First-principles data

ThO2(110) on top of BaSiN2(010) by r2SCAN+rVV10 with HSE06 band edges → valence offset (film less substrate) -2.66 eV, conduction offset (film less substrate) -0.770 eV
6H SiC(0001)B on top of hexagonal MoS2(0001) by r2SCAN+rVV10 with HSE06 band edges → valence offset (film less substrate) -0.16 eV, conduction offset (film less substrate) 1.30 eV
Ba5Ta4O15(0001) on top of Rb2Se(111) by r2SCAN+rVV10 with HSE06 band edges → valence offset (film less substrate) -2.07 eV, conduction offset (film less substrate) -0.36 eV
FeBO3(0001) on top of hexagonal BN(0001) by r2SCAN+rVV10 with HSE06 band edges → valence offset (film less substrate) -2.10 eV, conduction offset (film less substrate) -3.88 eV
Pnma LaAsTe(101) on Fm-3m SrSe(100) by r2SCAN+rVV10 with HSE06 band edges → valence offset (film less substrate) 1.25 eV, conduction offset (film less substrate) -1.23 eV
SrH2(001) on top of ZrSe2(0001) by r2SCAN+rVV10 with HSE06 band edges → valence offset (film less substrate) 0.20 eV, conduction offset (film less substrate) 3.57 eV
PbF2(111) on top of t-HfO2(101) by r2SCAN+rVV10 with HSE06 band edges → valence offset (film less substrate) -0.152 eV, conduction offset (film less substrate) -1.03 eV
Ge2Sb2Te5(0001) on top of cubic C(111) by r2SCAN+rVV10 with HSE06 band edges → valence offset (film less substrate) 1.33 eV, conduction offset (film less substrate) -3.64 eV
cubic Pr2O3(110) on top of Mg2Ge(110) by r2SCAN+rVV10 with HSE06 band edges (remark: 4f levels left out) → valence offset (film less substrate) -3.72 eV, conduction offset (film less substrate) 0.90 eV
ZnPdF6(01-12) on top of TaON(100) by r2SCAN+rVV10 with HSE06 band edges → valence offset (film less substrate) -2.25 eV, conduction offset (film less substrate) -1.43 eV
Fm-3m ThO2(111) on P63/mmc MoTe2(0001) by r2SCAN+rVV10 with HSE06 band edges → valence offset (film less substrate) -1.72 eV, conduction offset (film less substrate) 3.11 eV
R-3m KLaS2(10-14) on Pm-3m Sr3BiN(110) by r2SCAN+rVV10 with HSE06 band edges → valence offset (film less substrate) -2.68 eV, conduction offset (film less substrate) 0.0397 eV
InSb(110) on top of Rb2S5(001) by r2SCAN+rVV10 with HSE06 band edges → valence offset (film less substrate) 1.39 eV, conduction offset (film less substrate) -1.28 eV
Ia-3 Dy2O3(110) on F-43m CdS(110) by r2SCAN+rVV10 with HSE06 band edges (remark: 4f levels left out) → valence offset (film less substrate) -0.88 eV, conduction offset (film less substrate) 2.50 eV
BaSnO3(100) on top of NdSF(001) by r2SCAN+rVV10 with HSE06 band edges (remark: 4f levels left out) → valence offset (film less substrate) -0.975 eV, conduction offset (film less substrate) -0.445 eV
Fd-3m C(111) on R-3 Y6WO12(10-11) by r2SCAN+rVV10 with HSE06 band edges → valence offset (film less substrate) 1.85 eV, conduction offset (film less substrate) 2.74 eV
Fm-3m HfO2(110) on Pm-3m TlBr(110) by r2SCAN+rVV10 with HSE06 band edges → valence offset (film less substrate) -0.70 eV, conduction offset (film less substrate) 2.88 eV
Sb2Se3(100) on top of Si(100) by r2SCAN+rVV10 with HSE06 band edges → valence offset (film less substrate) 0.16 eV, conduction offset (film less substrate) 0.38 eV
NbRuSb(110) on top of CuAlTe2(110) by r2SCAN+rVV10 with HSE06 band edges → valence offset (film less substrate) 0.762 eV, conduction offset (film less substrate) -0.356 eV
F-43m GaP(100) on I4/mcm TlSe(110) by r2SCAN+rVV10 with HSE06 band edges → valence offset (film less substrate) -0.09 eV, conduction offset (film less substrate) 1.60 eV
CuBr(100) on top of ZnGeAs2(100), fit 2 by r2SCAN+rVV10 (remark: not checked against measurements) → valence offset (film less substrate) 0.44 eV, conduction offset (film less substrate) 0.71 eV
InSb(110) on top of YF3(111) by r2SCAN+rVV10 with HSE06 band edges → valence offset (film less substrate) 5.91 eV, conduction offset (film less substrate) -4.32 eV
Fm-3m NaF(100) on Fm-3m Na2S(111) by r2SCAN+rVV10 with HSE06 band edges → valence offset (film less substrate) -3.69 eV, conduction offset (film less substrate) 1.56 eV
AlAsO4(0001) on top of ZrS2(0001) by r2SCAN+rVV10 with HSE06 band edges → valence offset (film less substrate) -1.64 eV, conduction offset (film less substrate) 2.92 eV